{"compound": "PuCeP₂", "space_group": "No. 166", "method": "DFT (r2SCAN)", "magnetization M [μB per atom]": 1.5}
{"compound": "GdTlSe2", "space_group": "R-3m", "method": "B3PW91", "magnetization M [μB per atom]": 1.8}
{"compound": "half-Heusler PtMgSb", "space_group": "No. 216", "method": "DFT (r2SCAN)", "magnetization M [μB per atom]": 0.0}
{"compound": "In₂AgMnTe₄", "space_group": "No. 121", "method": "DFT (r2SCAN)", "magnetization M [μB per atom]": 0.5}
{"compound": "MoEr₂O₆", "space_group": "No. 13", "method": "DFT (r2SCAN)", "remark": "4f moments left out", "magnetization M [μB per atom]": 0.0}
{"compound": "Hf2VSnSe8", "space_group": "P2/m", "system": "sheet, 1 layer", "method": "HSE06+D3(BJ)", "remark": "not the ground state", "magnetization M [μB per atom]": 0.1}
{"compound": "Co₃RbO₆", "space_group": "No. 12", "system": "-2% biaxial strain parallel to (010)", "method": "DFT (r2SCAN)", "magnetization M [μB per atom]": 0.2}
{"compound": "Cu₃WAs₄", "space_group": "No. 8", "method": "r2SCAN+rVV10", "magnetization M [μB per atom]": 0.0}
{"compound": "TaCoNaO₄", "space_group": "No. 1", "method": "r2SCAN+U", "remark": "the magnetic order is undecided", "magnetization M [μB per atom]": 0.1}
{"compound": "ZnCo₂Nb", "space_group": "No. 225", "method": "DFT (r2SCAN)", "magnetization M [μB per atom]": 0.0}
{"compound": "K2MoI2Cl4", "space_group": "C2/m", "method": "r2SCAN+U+rVV10", "magnetization M [μB per atom]": 0.0}
{"compound": "Ir₄FeSr₂Ge₃", "space_group": "No. 115", "method": "v2-sregTM", "magnetization M [μB per atom]": 0.3}